r2SCAN+U gives Sr₃LaFe₂O₈ [Amm2] an avg. Bader vol. (Sr) of 16.0 Å³, an avg. Bader vol. (La) of 18.3 Å³, an avg. Bader vol. (Fe) of 7.0 Å³ and an avg. Bader vol. (O) of 13.4 Å³.
r2SCAN meta-GGA predicts that Ti₁₀PtSb₅ [I422] has an avg. Bader vol. (Ti) of 12.6 Å³, an avg. Bader vol. (Pt) of 25.7 Å³ and an avg. Bader vol. (Sb) of 27.8 Å³.
r2SCAN meta-GGA gives RbMnTc₂O₈ [P3̄] an avg. Bader vol. (Rb) of 25.5 Å³, an avg. Bader vol. (Mn) of 8.9 Å³, an avg. Bader vol. (Tc) of 12.1 Å³ and an avg. Bader vol. (O) of 17.7 Å³.
r2SCAN+U predicts that Cs₂CrIF₆ [I4/mmm] has an avg. Bader vol. (Cs) of 37.3 Å³, an avg. Bader vol. (Cr) of 7.5 Å³, an avg. Bader vol. (I) of 34.7 Å³ and an avg. Bader vol. (F) of 15.9 Å³.
r2SCAN meta-GGA predicts that TlCaF₅ [C2/c] has an avg. Bader vol. (Tl) of 15.1 Å³, an avg. Bader vol. (Ca) of 12.0 Å³ and an avg. Bader vol. (F) of 17.2 Å³.
r2SCAN meta-GGA gives YbAc₂Mg [Fm3̄m] an avg. Bader vol. (Yb) of 35.8 Å³, an avg. Bader vol. (Ac) of 40.9 Å³ and an avg. Bader vol. (Mg) of 31.4 Å³.
r2SCAN meta-GGA predicts that L21 Ni₂HfAl has an avg. Bader vol. (Ni) of 16.8 Å³, an avg. Bader vol. (Hf) of 12.8 Å³ and an avg. Bader vol. (Al) of 8.8 Å³.
r2SCAN meta-GGA gives La₃ZnGa₂ [P4/mmm] an avg. Bader vol. (La) of 25.1 Å³, an avg. Bader vol. (Zn) of 27.0 Å³ and an avg. Bader vol. (Ga) of 29.2 Å³.
r2SCAN meta-GGA gives MgPd₂Sn₂ [Pmmn] an avg. Bader vol. (Mg) of 6.1 Å³, an avg. Bader vol. (Pd) of 22.8 Å³ and an avg. Bader vol. (Sn) of 23.4 Å³.
r2SCAN meta-GGA predicts that Nb2RuPtSn2 [I-42d] has an avg. Bader vol. (Nb) of 15.7 Å³, an avg. Bader vol. (Ru) of 21.6 Å³, an avg. Bader vol. (Pt) of 24.7 Å³ and an avg. Bader vol. (Sn) of 21.0 Å³.
r2SCAN meta-GGA predicts that TiCoRhZn [F4̄3m] has an avg. Bader vol. (Ti) of 9.1 Å³, an avg. Bader vol. (Co) of 13.4 Å³, an avg. Bader vol. (Rh) of 18.0 Å³ and an avg. Bader vol. (Zn) of 11.5 Å³.
r2SCAN meta-GGA predicts that La₂IrGa₂ [C2/m] has an avg. Bader vol. (La) of 24.1 Å³, an avg. Bader vol. (Ir) of 26.8 Å³ and an avg. Bader vol. (Ga) of 22.7 Å³.
r2SCAN+U+rVV10 predicts that BaCu₂MnCl₈ [C2/m] has an avg. Bader vol. (Ba) of 27.8 Å³, an avg. Bader vol. (Cu) of 13.0 Å³, an avg. Bader vol. (Mn) of 10.9 Å³ and an avg. Bader vol. (Cl) of 29.6 Å³.
r2SCAN meta-GGA gives Lu₃Os [Pnma] an avg. Bader vol. (Lu) of 20.2 Å³ and an avg. Bader vol. (Os) of 36.8 Å³.
r2SCAN+rVV10 gives BaYAgS₃ [P2₁/m] an avg. Bader vol. (Ag) of 18.4 Å³, an avg. Bader vol. (Ba) of 26.5 Å³, an avg. Bader vol. (Y) of 14.4 Å³ and an avg. Bader vol. (S) of 30.0 Å³.
r2SCAN meta-GGA gives Y5RuAu4 [P4/mmm] an avg. Bader vol. (Y) of 15.3 Å³, an avg. Bader vol. (Ru) of 27.3 Å³ and an avg. Bader vol. (Au) of 29.8 Å³.
r2SCAN meta-GGA gives Ca₄In₂Sn₅ [P2/m] an avg. Bader vol. (Ca) of 15.1 Å³, an avg. Bader vol. (In) of 31.0 Å³ and an avg. Bader vol. (Sn) of 35.3 Å³.
r2SCAN meta-GGA predicts that Sr₂IrPdN [P4/mmm] has an avg. Bader vol. (Sr) of 18.4 Å³, an avg. Bader vol. (Ir) of 26.8 Å³, an avg. Bader vol. (Pd) of 32.9 Å³ and an avg. Bader vol. (N) of 12.2 Å³.
r2SCAN+rVV10 predicts that Zn(NH₃)₂Cl [C2/c] has an avg. Bader vol. (Zn) of 20.0 Å³, an avg. Bader vol. (N) of 15.6 Å³, an avg. Bader vol. (H) of 3.2 Å³ and an avg. Bader vol. (Cl) of 31.7 Å³.
r2SCAN meta-GGA gives tungsten trioxide [Pbcm] an avg. Bader vol. (W) of 9.0 Å³ and an avg. Bader vol. (O) of 15.0 Å³.
r2SCAN+rVV10 predicts that C₁₀H₆Cl₃NO₂S [P1̄] has an avg. Bader vol. (C) of 8.7 Å³, an avg. Bader vol. (H) of 6.5 Å³, an avg. Bader vol. (O) of 16.0 Å³, an avg. Bader vol. (N) of 15.1 Å³, an avg. Bader vol. (S) of 21.1 Å³ and an avg. Bader vol. (Cl) of 28.3 Å³.
r2SCAN meta-GGA predicts that La₂Pd₉Bi [P4/mmm] has an avg. Bader vol. (La) of 18.1 Å³, an avg. Bader vol. (Pd) of 18.0 Å³ and an avg. Bader vol. (Bi) of 19.0 Å³.
r2SCAN meta-GGA gives YbPtZn [Pnma] an avg. Bader vol. (Yb) of 15.6 Å³, an avg. Bader vol. (Pt) of 26.7 Å³ and an avg. Bader vol. (Zn) of 14.9 Å³.
r2SCAN meta-GGA gives MnNi₉In₂ [P4/mmm] an avg. Bader vol. (Mn) of 10.2 Å³, an avg. Bader vol. (Ni) of 12.0 Å³ and an avg. Bader vol. (In) of 14.0 Å³.
r2SCAN meta-GGA gives InAlN2 [Pmc21] an avg. Bader vol. (In) of 14.5 Å³, an avg. Bader vol. (Al) of 4.0 Å³ and an avg. Bader vol. (N) of 16.3 Å³.
r2SCAN meta-GGA predicts that SrNi₃Ge₂ [P6₃/mmc] has an avg. Bader vol. (Sr) of 19.2 Å³, an avg. Bader vol. (Ni) of 13.7 Å³ and an avg. Bader vol. (Ge) of 19.6 Å³.
r2SCAN meta-GGA predicts that ScNi4P3 [P4/mmm] has an avg. Bader vol. (Sc) of 10.4 Å³, an avg. Bader vol. (Ni) of 11.0 Å³ and an avg. Bader vol. (P) of 15.0 Å³.
r2SCAN+rVV10 predicts that Sr2TeSe [P4/mmm] has an avg. Bader vol. (Sr) of 20.2 Å³, an avg. Bader vol. (Te) of 50.0 Å³ and an avg. Bader vol. (Se) of 45.0 Å³.
r2SCAN meta-GGA gives CaIrPt [Imma] an avg. Bader vol. (Ca) of 12.4 Å³, an avg. Bader vol. (Ir) of 21.0 Å³ and an avg. Bader vol. (Pt) of 21.1 Å³.
r2SCAN+rVV10 predicts that C15H15Br2Cu2N3O3 [P-1] has an avg. Bader vol. (N) of 12.6 Å³, an avg. Bader vol. (H) of 6.0 Å³, an avg. Bader vol. (Cu) of 14.9 Å³, an avg. Bader vol. (C) of 8.2 Å³, an avg. Bader vol. (O) of 13.9 Å³ and an avg. Bader vol. (Br) of 36.2 Å³.
r2SCAN meta-GGA gives CuBSe2 [C2/m] an avg. Bader vol. (Cu) of 13.5 Å³, an avg. Bader vol. (B) of 7.1 Å³ and an avg. Bader vol. (Se) of 26.8 Å³.
r2SCAN+U+rVV10 predicts that (NH₄)₂FeF₅·H₂O [Pbcn] has an avg. Bader vol. (N) of 16.3 Å³, an avg. Bader vol. (H) of 2.2 Å³, an avg. Bader vol. (Fe) of 7.2 Å³, an avg. Bader vol. (O) of 18.4 Å³ and an avg. Bader vol. (F) of 16.0 Å³.